Computed values

derived from HSE06 and from a hydrogen-like model (on r2SCAN's band mass) run on B2CS (space group I-42d, #122), Be-on-B substitution finished: energy separation between the dopant's acceptor level and the closer band edge = 0.07 eV